| Compound | Space group | Theory | Remark | Result |
|---|---|---|---|---|
| Ba$_{2}$CaS$_{6}$W | I4/m, tetragonal | PBE | - | cell volume (20 atoms) 506.0 Å³; volume per atom 25.30 Å³ |
| monoclinic O$_{2}$Zr | P2$_{1}$/c, monoclinic | r2SCAN+rVV10 | - | cell volume V 140.2 Å³; number of atoms in the cell 12; volume per atom 11.68 Å³ |
| Ga$_{4}$InP$_{5}$ | R3m, rhombohedral | PET-MAD-S 1.6+D3(BJ) (machine-learned potential) | - | unit cell volume (hexagonal axes) 629.6 Å³; number of formula units Z 3 |
| double perovskite Ba2ScNbO6 | Fm-3m | PBEsol | - | volume of the conventional unit cell (Z = 4) 548.8 Å³ |
| MoNbNi$_{6}$ | P-6m2, hexagonal | LDA | - | volume of the unit cell (8 atoms) 91.05 Å³ |
| NP-LaPdSn | - | r2SCAN | - | unit cell volume 294.8 Å³; number of formula units Z 4 |
| As$_{2}$B$_{6}$N$_{3}$P | P31m, trigonal | MACE-MPA-0 (machine-learned potential) | - | cell volume V 116.0 Å³; number of formula units Z 1 |
| CoTa | Cmcm, orthorhombic | PET-OMat-S (machine-learned potential) | - | conventional cell volume (24 atoms) 341.3 Å³ |
| CdHg$_{2}$Mg$_{2}$Te$_{5}$ | C222, orthorhombic | PBEsol | - | unit cell volume 1358 Å³; number of formula units Z 4; volume per atom 33.95 Å³ |
| GeO$_{4}$Si | P6$_{3}$, hexagonal | rigid-ion Morse (force field) | doubtful | conventional cell volume 226.4 Å³; number of atoms in the cell 12 |
| BiCa$_{2}$Cd$_{2}$K$_{4}$Sb$_{3}$ | Fmm2, orthorhombic | HISS | - | volume of the unit cell (48 atoms) 1700 Å³; volume per atom 35.41 Å³ |
| Cl$_{6}$CuIrRb | C2, monoclinic | r2SCAN+rVV10 | - | volume of the conventional unit cell 483.7 Å³; number of formula units Z 2; volume per atom 26.87 Å³ |
| Fe$_{6}$RhSi | P4/mmm, tetragonal | r2SCAN | - | volume of the unit cell (8 atoms) 96.64 Å³ |
| GePb$_{4}$Sn$_{3}$ | Cm, monoclinic | r2SCAN | - | cell volume 589.9 Å³; number of formula units Z 2 |
| KLu$_{2}$NbO$_{6}$ | R3, rhombohedral | BLYP | - | unit cell volume (hexagonal axes) 447.7 Å³; number of formula units Z 3 |
| BNi$_{6}$P$_{2}$ | P-6, hexagonal | r2SCAN | - | cell volume (Z = 1) 91.17 Å³ |
| MnS | Fm-3m, cubic | PET-OMat-S (machine-learned potential) | not the ground state | cell volume V (8 atoms) 123.0 Å³ |
| AuLaTe$_{2}$ | Pnnm, orthorhombic | PET-OMat-S (machine-learned potential) | - | volume of the conventional unit cell 283.7 Å³; number of formula units Z 2 |
| Bi$_{2}$Cl$_{8}$S$_{2}$Zn$_{3}$ | C2/m, monoclinic | PET-MAD-S 1.6 (machine-learned potential) | - | cell volume 726.8 Å³; number of atoms in the cell 30; volume per atom 24.23 Å³ |
| Mg3Zn8In | P3m1 | r2SCAN | - | volume of the unit cell (Z = 1) 197.2 Å³ |
| LaIrSn3 | I4mm | LDA | - | cell volume V 241.9 Å³; number of atoms in the cell 10 |
| HfO$_{4}$Ta | P-4m2, tetragonal | PBE | - | unit-cell volume (Z = 1) 65.76 Å³; volume per atom 10.96 Å³ |
| O$_{5}$S$_{2}$Ti$_{2}$Y$_{2}$ | I4/mmm, tetragonal | LDA | - | cell volume V (22 atoms) 312.2 Å³ |
| WPt2Se4Te2 | Cm | rev-vdW-DF2 | - | conventional cell volume (Z = 2) 425.6 Å³ |